1. rutile SnO2 (space group #136), -1.5% biaxial strain in the (001) plane, other dimensions held: MS2 harmonic mean of the directional hole effective masses 1.392 m0
2. rock-salt BaO (space group #225): r²SCAN B_0 76 GPa; vs lab value: bulk modulus = 74.06 GPa (298 K, isothermal)
3. orthorhombic ReRhPt (space group #44): r²SCAN atomic volume 14.3 Å³ per atom
4. Na4Nb3SbO12 (space group R-3): r²SCAN (remark: without LO-TO splitting) top zone-centre optical mode 910 cm^-1
5. PtCuAl2 (space group P2/m): EAM (force field) (remark: doubtful: it relaxed to a cell whose proportions differ from the given one's by over 8%) frequency of the lowest Γ-point optical mode (negative values denote imaginary frequencies) 97.08 cm^-1
6. monoclinic NaPb2PdF11 (space group #12): r²SCAN formation energy -2.08 eV per atom
7. tetragonal BaAc2S4 (space group #122): r²SCAN calculated density 6.21 g/cm3, formation energy with respect to competing phases -16 meV atom⁻¹, E_coh 5.52 eV per atom
8. tetragonal ordered BeSe0.5S0.5 (space group #115): r2SCAN+D3(BJ) atomic volume 15.6 Å³ per atom
9. orthorhombic KTiF4 (space group #71): r2SCAN+U maximum local magnetic moment 0.70 μ_B, net magnetization 0.00 T, min(E_non-FM) − E_FM -9 meV per magnetic atom
10. tetragonal CeThN2 (space group #141), no spin: r²SCAN atomic volume 16.7 Å³ per atom
11. trigonal ordered Sc0.5Al0.5N (space group #156), +2.4% biaxial strain in the (0001) plane: HSE theoretical direct gap E_g,dir 4.037 eV
12. CrRuF7 (space group P-1): r2SCAN+U (remark: the magnetic order is undecided) net magnetization 0.11 μ_B/atom